{"formula": "MoMnAs2(101) surface", "sg": "No. 31", "xc": "r2SCAN", "surface energy [J/m²]": 1.15}
{"formula": "SrNb2O4(010) surface", "sg": "No. 57", "xc": "r2SCAN", "surface energy [J/m²]": 1.17}
{"formula": "wurtzite HgSe(11-20) surface", "sg": "No. 186", "xc": "r2SCAN", "surface energy [J/m²]": 0.16}
{"formula": "Tl2HfS3(10-2) surface", "sg": "No. 11", "xc": "r2SCAN", "surface energy [J/m²]": 0.13}
{"formula": "YIr4Ga6", "sg": "I-42m", "case": "(001) surface, 13.8 Å film", "xc": "PET-OMAD-S (machine-learned potential)", "surface energy [J/m²]": 1.86}
{"formula": "Al2O3(010) surface", "sg": "No. 15", "xc": "r2SCAN", "surface energy [J/m²]": 1.58, "experiment": "Al2O3 (phase not stated): mean surface energy = 0.905 J/m² (polycrystal)"}
{"formula": "SrZnGa(11-20) surface", "sg": "No. 194", "case": "t_film = 9.1 Å", "xc": "PET-OMat-S (machine-learned potential)", "surface energy [J/m²]": 0.80}
{"formula": "ScPd2Sn2(100) surface", "sg": "No. 59", "xc": "r2SCAN", "surface energy [J/m²]": 1.05}
{"formula": "1T-PtS2(0001) surface", "xc": "r²SCAN+D4", "surface energy [J/m²]": 0.17}
{"formula": "IrNi2Sb6", "sg": "P-31m", "case": "(11-20) surface, 6.6 Å film", "xc": "MACE-MPA-0 (machine-learned potential)", "surface energy [J/m²]": 0.78}
{"formula": "Mg2NiTa2O8(001) surface", "sg": "No. 15", "case": "top layer O, then 2 O", "xc": "r²SCAN+U", "surface energy [J/m²]": 1.35}
{"formula": "alpha-Hg2MoO4", "sg": "C2/c", "case": "(010) surface", "xc": "r2SCAN", "surface energy [J/m²]": 0.20}
{"formula": "Nb4WCN4(001) surface", "sg": "No. 38", "xc": "r2SCAN", "surface energy [J/m²]": 2.87}
{"formula": "WCoNi2", "sg": "I4/mmm", "case": "(001) surface", "xc": "r2SCAN", "surface energy [J/m²]": 3.03}
{"formula": "TiWO4(31-1) surface", "sg": "No. 12", "xc": "r²SCAN+rVV10", "surface energy [J/m²]": 1.65}
{"formula": "Ba2Mg7(0001) surface", "sg": "No. 166", "xc": "r2SCAN", "surface energy [J/m²]": 0.57}
{"formula": "Sr3WO6(11-20) surface", "sg": "No. 148", "xc": "r2SCAN", "remark": "may be polar", "surface energy [J/m²]": 1.49}
{"formula": "Ti2Mn3Si(10-10) surface", "sg": "No. 194", "xc": "r2SCAN", "surface energy [J/m²]": 2.34}
{"formula": "Ruddlesden-Popper Sr2HfO4", "sg": "I4/mmm", "case": "(110) surface", "xc": "r2SCAN", "surface energy [J/m²]": 1.07}
{"formula": "Lu2Fe3O7(10-10) surface", "sg": "No. 194", "xc": "r2SCAN", "surface energy [J/m²]": 1.01}
{"formula": "PbHfO3", "sg": "C2/m", "case": "(110) surface, 7.5 Å film", "xc": "r²SCAN+rVV10", "remark": "doubtful: it includes the strain energy of another functional's geometry", "surface energy [J/m²]": 0.76}
{"formula": "YAlGeTe", "sg": "P-3m1", "case": "(0001) surface", "xc": "r2SCAN", "surface energy [J/m²]": 0.04}
{"formula": "Ti2Si(101) surface", "sg": "No. 140", "xc": "r2SCAN", "surface energy [J/m²]": 2.26}
{"formula": "Y3Ag2Al7(10-11) surface", "sg": "No. 166", "case": "top layer half a plane of Y, then Al", "xc": "r2SCAN", "surface energy [J/m²]": 1.39}
{"formula": "Ag2HgSnS4", "sg": "I-4", "case": "(112) surface", "xc": "r²SCAN+rVV10", "surface energy [J/m²]": 0.56}
{"formula": "Ta3N5", "sg": "Cmcm", "case": "(001) surface, ending in half a plane of TaN over N", "xc": "r2SCAN", "surface energy [J/m²]": 1.56}
{"formula": "Mg2HgCdSe4", "sg": "I-42m", "case": "(110) surface", "xc": "r²SCAN+rVV10", "surface energy [J/m²]": 0.51}
{"formula": "CuAu-type NiPt(100) surface", "xc": "r2SCAN", "surface energy [J/m²]": 2.22}
{"formula": "Li3AuCdAlAs3(310) surface", "sg": "No. 20", "xc": "r2SCAN", "surface energy [J/m²]": 0.54}
{"formula": "Tl2Hg4Zn3Sn3O16(001) surface", "sg": "No. 3", "xc": "r2SCAN", "surface energy [J/m²]": 0.72}
{"formula": "Cd4PoSe3(110) surface", "sg": "No. 121", "xc": "r2SCAN", "surface energy [J/m²]": 0.31}
{"formula": "CdGeAsP", "sg": "Cc", "case": "(010) surface, ending in P over Ge", "xc": "r2SCAN", "surface energy [J/m²]": 0.64}